Simulation summary

Within r2SCAN, Cu2HgSnSe2Te2 (No. 42) is found to have a unit cell volume of 878.3 Å³ and a number of formula units Z of 4.
CdTeSe2 (No. 12) was studied in PBEsol, where its unit cell volume (8 atoms) equals 204.7 Å³.
Within SevenNet-0 (machine-learned potential), Ca2MgTe3 (P-3m1) is found to have a unit cell volume (Z = 1) of 184.3 Å³ and a volume per atom of 30.71 Å³.
Nb2CSb (No. 194) was studied in LDA, where its unit cell volume (8 atoms) equals 122.0 Å³.
Within r2SCAN, La3Ga3Ge (No. 44) is found to have a unit cell volume of 366.2 Å³ and a number of atoms in the cell of 14.
Within MACE-MPA-0 (machine-learned potential), NiSn (No. 194) is found to have a unit cell volume (Z = 2) of 70.65 Å³ and a volume per atom of 17.66 Å³.
Within r2SCAN, Nd2(SO4)3 (No. 15) is found to have a unit cell volume (68 atoms) of 958.1 Å³.
Ta3C2 (No. 71) was studied in r2SCAN, where its unit cell volume equals 128.6 Å³ and its number of formula units Z equals 2.